DFT-PBEsol gives Y$_2$TaNbO$_8$ (yttrium tantalum niobium oxide) [No. 2] (2 + 2 superlattice) a mean Ta–neighbor distance (4 nearest neighbors) of 1.928 Å.